DFT results

According to r2SCAN, Na5Gd4Si4O16F [I-4] has a rms displacement at 298 K (Na, c) of 0.163 Å, a rms displacement at 298 K (Na, perpendicular to c) of 0.114 Å, a rms displacement at 298 K (Gd, c) of 0.072 Å, a rms displacement at 298 K (Gd, perpendicular to c) of 0.066 Å, a rms displacement at 298 K (Si, c) of 0.063 Å and a rms displacement at 298 K (Si, perpendicular to c) of 0.070 Å. At the r2SCAN level, Y3GaS6 [Cmc21] (remark: without LO-TO splitting) shows a highest zone-center phonon frequency of 374 cm⁻¹. At the r2SCAN level, the (1 0 1) facet of Pt2TiO6 [P2/m] shows a surface energy of 0.54 J/m². At the r2SCAN level, Y2ScAu2 [P4/mbm] shows a nearest neighbours (Y–Au) of 2.96 Å and a nearest neighbours (Sc–Au) of 3.09 Å. According to r2SCAN, CaGaGe [P6_3/mmc] has a quadrupole coupling size (Ge) of 15.5 MHz and a highest NQR line (Ge) of 2.59 MHz. According to r2SCAN, TiTa2C2 [Immm] (same cell size and shape as HfTa2C2) has a lowest optical phonon at the zone centre (negative if imaginary) of 134.1 cm⁻¹. According to MS-PBEl, C2H8N2 [P2_1/c] has a mean electron effective mass of 0.66 electron masses. According to HSE06 with spin–orbit coupling, the GaN/In0.125Al0.25Ga0.625N interface (substrate: GaN(0001)) (remark: this method failed a lab check: barrier for holes) has a hole barrier from the first layer into the second of 0.062 eV. According to r2SCAN+rVV10, vacancy-ordered double perovskite rubidium hexachlorozirconate [Fm-3m] has a mean Bader basin volume (Rb) of 27.7 Å³, a mean Bader basin volume (Zr) of 11.4 Å³ and a mean Bader basin volume (Cl) of 31.2 Å³. According to r2SCAN shifted to the HSE06 gap, Sr2OClF [C2/m] has an onset of direct absorption at 1 per μm of 4.86 eV, a theoretical onset above band gap of 0.33 eV, an onset of direct absorption at 10 per μm of 6.33 eV, a direct absorption at 589 nm of 0.00 per μm and an efficiency of an ideal solar cell 0.5 μm thick by direct absorption of 0.0 %. At the r2SCAN+U level, SrMn3(P2O7)2 [P21/c] shows a vibrational free energy (50 K) of 88 meV/atom, a vibrational free energy (100 K) of 86 meV/atom, a vibrational free energy (200 K) of 78 meV/atom, a vibrational free energy (298 K) of 63 meV/atom, a vibrational free energy (600 K) of -15 meV/atom and a vibrational free energy (1000 K) of -169 meV/atom. According to r2SCAN, NiCu5Au6 [Immm] has an elastic constant (C44) of 72.9 GPa, an elastic constant (C55) of 19.9 GPa and an elastic constant (C66) of 71.2 GPa. According to r2SCAN+U+rVV10, MnCrF7 [C2] has a density of 3.77 g/cm³ and an energy above competing phases of 30 meV/atom. At the r2SCAN level, LaRhPdSb2 [P4/nmm] shows an interband ε2 (3 eV) of 11 and an interband ε2 (5 eV) of 7.1. According to r2SCAN+rVV10, LaY3Sc4O12 [Pm] has a shear modulus of 89 GPa and a Young's modulus of 229 GPa. According to HSE06, the (1 1 -1) facet of tantalum(IV) oxide [P2_1/c] (O-terminated, with O and Ta beneath, from the bulk band edges) has a surface electron affinity of 3.24 eV. According to r2SCAN, the P_S defect (site 1 of 2) in In3Se2S2 [R3m] (1-in-8 replacement) has a lattice constant a of 7.968 Å, a lattice constant c of 19.93 Å, a mean distance from the doped site to its 4 nearest neighbours of 2.582 Å and a change in volume per atom of 0.872 %. According to HSE06 with spin–orbit coupling, AuSiP [R3m] has a undoped conductivity over relaxation time (900 K) of 0.010 ×10¹⁸ per Ω m s. According to r2SCAN, Eu2Au6Al3 [R-3c] has a bulk modulus of 98 GPa. According to r2SCAN with HSE06 band edges, the V_Si defect in Cd2SiAs4 [Pnma] (remark: further charges may be stable) has a unpaired electrons (charge +1) of 1, a unpaired electrons (charge 0) of 0.00 and a unpaired electrons (charge -2) of 0.00. According to the bands' velocities (r2SCAN, with PBEsol's spin-orbit correction), Zr4AsTe5 [C2/m] (spin-orbit: if heavy) has a plasma energy in r2SCAN, with any correction for spin-orbit coupling of 1.93 eV. According to HSE06, MnIn(BF4)F2 [C2] has a sizes of the largest moments within atomic spheres (Mn) of 4.07 μB. According to r2SCAN, Fe4Rh4Pt5 [I4/m] has a field gradient Vzz (Fe) of -2.41 ×10²¹ V/m², a field gradient's asymmetry (Fe) of 0.32, a field gradient Vzz (Rh) of -1.84 ×10²¹ V/m² and a field gradient's asymmetry (Rh) of 0.94. According to r2SCAN, wurtzite-stannite Cu2MgSiSe4 (300 K) has a median free path (heat carriers) of 130 nm, a median speed (heat carriers) of 2.1 km/s and a median lifetime (heat carriers) of 41 ps. At the r2SCAN+rVV10 level, trigonal SiO2(10-10) grown on rhombohedral KSmS2(10-14) shows a shortest distance across of 2.13 Å. According to r2SCAN with spin–orbit coupling, mobile electrons in potassium monouranate [I4/mmm] (remark: The undoped crystal's own electrons and holes change the coefficient by 10 μV/K or more up to 10¹⁸ per cm³ at 900 K, and the second set's often at heavier doping and lower temperature too. Those values hang on the gap, and on giving electrons and holes the same relaxation time. r2SCAN usually makes a gap too narrow. HSE06 gives these bands a gap of 3.20 eV; The electrons are so heavy that they may hop rather than move in bands, which the calculation assumes) has a highest power factor over relaxation time (300 K) of 6.3 ×10¹⁰ W/(m K² s), a highest power factor over relaxation time (600 K) of 11 ×10¹⁰ W/(m K² s) and a highest power factor over relaxation time (900 K) of 13 ×10¹⁰ W/(m K² s). At the derived from AMSET without the carriers' screening of phonons (r2SCAN's bands fitted to HSE06's, with spin-orbit coupling), and from the phonons' Boltzmann equation (r2SCAN+rVV10) level, BaAu2S2 [I41/amd] shows a peak figure of merit with electrons at 600 K for the lattice scaled from 300 K of 0.39. According to r2SCAN+rVV10, C10H8Cl2N2S2Si [P-1] has an electron density of states mass of 5.9 m_e, an effective density of conduction states at 300 K of 3.6e+20 per cm³, a distance to the next conduction band of 0.10 eV, a hole mass of 3.3 m_e, a hole density of states mass of 6.0 m_e and an effective density of valence states at 300 K of 3.7e+20 per cm³. At the HSE06 level, BaTh(PO4)2 [C2/c] shows an electronic permittivity of 3.04, a refractive index of 1.74, a birefringence of 0.091, a reflectance below the gap of 0.074 and an electronic polarisability of 15.7 Å³ per formula unit. According to r2SCAN with spin–orbit coupling, La2BiO5 [P2_1/c] (remark: The undoped crystal's own electrons and holes change the coefficient by 10 μV/K or more up to 10²⁰ per cm³ at 300 K, up to 10²⁰ at 600 K and up to 10²¹ at 900 K, and the second set's often at heavier doping and lower temperature too. Those values, of which some even have their sign reversed, hang on the gap, and on giving electrons and holes the same relaxation time. r2SCAN usually makes a gap too narrow. HSE06 gives these bands a gap of 0.11 eV) has a undoped conductivity over relaxation time (third, 300 K) of 0.25 ×10¹⁸ per Ω m s, a undoped conductivity over relaxation time (third, 600 K) of 0.60 ×10¹⁸ per Ω m s and a undoped conductivity over relaxation time (third, 900 K) of 0.87 ×10¹⁸ per Ω m s. According to r2SCAN, Zr(Se2O5)(SeO4) [Cc] has an elastic constant (C44) of 10.2 GPa, an elastic constant (C55) of 33.1 GPa, an elastic constant (C66) of 21.4 GPa, an elastic constant (C15) of -2.5 GPa, an elastic constant (C25) of 10.2 GPa and an elastic constant (C35) of -1.6 GPa. At the r2SCAN level, Ca3Pt3Zn [Cmcm] shows an elastic constant (C44) of 38.9 GPa, an elastic constant (C55) of 30.0 GPa and an elastic constant (C66) of 36.0 GPa.